DFT results

With r²SCAN, we obtain for tetragonal ReAlGe (I4mm) (calculated at 300 K) a cubic forces at classical thermal displacements percent of harmonic of 12, a four phonon percent of heat carrying phonons scattering of 5 and a tunnelling percent of conductivity of 0.00.
Calculations on tetragonal Pt5GaP (P4/mmm) with r²SCAN yield a bulk modulus of 237 GPa.
Calculations on hexagonal Zn2InGaO5 (P63/mmc) with r2SCAN shifted to the HSE06 gap yield an onset of direct absorption at 1 per μm of 3.14 eV, a calculated onset above band gap of 0.08 eV, an onset of direct absorption at 10 per μm of 4.42 eV, a direct absorption at 589 nm of 0.00 per μm and an efficiency of an ideal solar cell 0.5 μm thick by direct absorption of 3.0 %.
With r²SCAN, we obtain for InF3 (R-3c) (at 300 K) a lattice thermal conductivity of 4.9 W/(m K), an isotopically pure lattice thermal conductivity of 5.0 W/(m K), a lattice thermal conductivity in 100 nm grains of 4.0 W/(m K), a lattice thermal diffusivity of 2.1 mm²/s, an isochoric heat capacity of 2.39 MJ/(m³ K) and a heat capacity weighted anharmonic linewidth percent of frequency of 3.9.
Calculations on Ti4RhC2Se (P-6m2) with r²SCAN yield an electrons per atom (filled shells, Se 4p) of 4.5 and a band centre from the Fermi level (filled shells, Se 4p) of -4.85 eV.
Calculations on InHfSbO6 (P-31c) (at 600 K) with r²SCAN yield a median free path (heat carriers) of 33 nm, a median speed (heat carriers) of 2.8 km/s and a median lifetime (heat carriers) of 7.9 ps.
Calculations on Cs2CoClF5 (I4mm) with WC yield a net magnetic moment of 0.11 μB per atom.
Calculations on tetragonal CaPd6Bi (P4/mmm) with r²SCAN yield an absorption of a small sphere in water (400 to 700 nm) of 17 μm²/μm³ and an absorption of a small sphere in water (700 to 1350 nm) of 3.8 μm²/μm³.
Calculations on Sr2AgAl7 (P4mm) with r²SCAN yield an elastic constant (C11) of 105 GPa, an elastic constant (C12) of 37.6 GPa, an elastic constant (C13) of 39.2 GPa, an elastic constant (C33) of 118 GPa, an elastic constant (C44) of 48.4 GPa and an elastic constant (C66) of 41.0 GPa.
With dielectric-dependent PBE0, we obtain for the Si/a-Ta0.8Zr0.2O2.4 interface (remark: a learned potential made the glass; this method failed its lab check) a calculated insulator gap of 5.563 eV.
With r²SCAN, we obtain for rhombohedral YMnNi2 (R-3m) a colour CIELAB (L*) of 80, a colour CIELAB (a*) of 2, a colour CIELAB (b*) of 1 and a colour CIELAB (C*) of 2.
With r²SCAN, we obtain for Na2CaZn2S4 (C2/m) a hole mass (along b) of 0.36 m_e, a hole mass (at 3° from c) of 3.1 m_e and a hole mass (at 3° from the normal to the bc plane) of 44 m_e.
With r²SCAN, we obtain for trigonal Co2GaGe2 (P-3m1) (remark: +1.65 eV on another face) an adsorption energy of H less that of CO by r2SCAN of 1.32 eV.
Calculations on Li4CeP2 (R-3m) with r²SCAN yield a net magnetic moment of 0.21 μB per atom.
Calculations on rhombohedral ordered MgSe0.5S0.5 (R-3m) with r2SCAN+rVV10 yield a density of 3.51 g/cm³ and a cohesive energy of 3.93 eV/atom.
With HSE06, we obtain for F at the O position in non-crystalline O0.6667Si0.3333 (remark: this method missed its lab check; a learned potential made the glass; HSE06 spreads holes too much in silica; only 3 of 6 sites gave a value) a standard deviation over sites of the vertical level above valence band (charge +1 to 0) of 0.06 eV.
With r2SCAN with HSE06 band edges, we obtain for N vacancy in baddeleyite-type NbON (P21/c) (remark: further charges may be stable) a zero phonon line (hole capture at charge +1) of 1.46 eV, a relaxation energy (hole capture at charge +1) of 0.40 eV, a mean phonon energy (hole capture at charge +1) of 58 meV, a lower bound on the Huang Rhys factor (hole capture at charge +1) of 6.9, a classical barrier to nonradiative capture (hole capture at charge +1) of 0.69 eV and an emission peak if radiative (hole capture at charge +1) of 1.06 eV.
Calculations on the aluminum 2p3/2 core state in monoclinic ordered In0.25Al0.75N (Cm) with HSE06 yield a binding energy from the valence band top of 71.40 eV.
Calculations on orthorhombic WCoB (Pnma) with HSE06 with spin–orbit coupling yield a undoped Seebeck coefficient with scattering by density of states (300 K) of -8 μV/K, a undoped Seebeck coefficient with scattering by density of states (600 K) of -18 μV/K and a undoped Seebeck coefficient with scattering by density of states (900 K) of -22 μV/K.
With r2SCAN+U, we obtain for LiCeP4O12 (C2/c) an elastic constant (C46) of 3.8 GPa.
With r2SCAN+rVV10, we obtain for monoclinic YBe[BO3(OH)](OH) (P21) a shear modulus of 85 GPa and a Young's modulus of 214 GPa.
Calculations on MgRh4Zn2Sn (P4/mmm) with r²SCAN yield a resistivity times mean free path along worst axis of 14.4 ×10⁻¹⁶ Ω m².
With r²SCAN, we obtain for NaLaGa4S8 (Fddd) an electron mass (along c) of 0.60 m_e, an electron mass (along a) of 0.65 m_e and an electron mass (along b) of 1.3 m_e.
With evGW0@r2SCAN, we obtain for Ag2Bi2S3Se (C2) (on the lattice of Ag2Tl2S3Se) a calculated band gap of 0.97 eV.